[PBEsol, quasi-harmonic to first order, at constant pressure, with the electrons' part, if any] CoNi4Be8 [R-3m, rhombohedral]: heat capacity at constant pressure at 300 K by PBEsol = 251 J/(mol K)